DFT results

tetragonal Sr4CuZnW2O12 in P4/m | r2SCAN | total spin moment 0.00 μB/formula unit
tetragonal Mn3Pt4Cu in P4/mmm | HSE06 (remark: not the ground state; doubtful: it relaxed to a cell whose proportions differ from the given one's by over 8%) | magnetic moment 14.12 μB/formula unit
La2Zn2Ga in C2/m | r2SCAN | magnetic moment per formula unit 0.59 μB
orthorhombic Ti2OF5 in Imm2 | LAK | total magnetic moment per formula unit 1.00 μB
rhombohedral NaZnNb3O9 in R-3 | r2SCAN | magnetic moment per formula unit 0.00 μB
hexagonal NbVSe4 in P-6m2 | r2SCAN+rVV10 | net moment 1.88 μB/formula unit
L12 Fe3Ni | PBE | magnetic moment 7.10 μB/formula unit
monoclinic W6PCl17 in C2 | r2SCAN+U+rVV10 | total spin moment per formula unit 0.00 μB
monoclinic Li4Ni3FeO8 in C2/m | r2SCAN | net moment m per formula unit 0.03 μ_B
TiVMoN3 in R3 | r2SCAN | total spin moment per formula unit 0.00 μB
MgCr2O4 in Cmcm | optB88-vdW (remark: in its own antiferromagnetic order) | net magnetic moment 0.00 μB per formula unit
SrMnCl4 in P2/m | MGGAC (remark: another spin order may be lower) | magnetic moment 5.00 μB/formula unit